Simulation summary

Calculations on Y₅Se₅S₂ (C2/m) with r²SCAN+rVV10 yield a maximum ρλ over the transport axes of 251 ×10⁻¹⁶ Ω m².
With r2SCAN meta-GGA, we obtain for Ta5W11 (Pm) a maximum ρλ over the transport axes of 11.1 ×10⁻¹⁶ Ω m².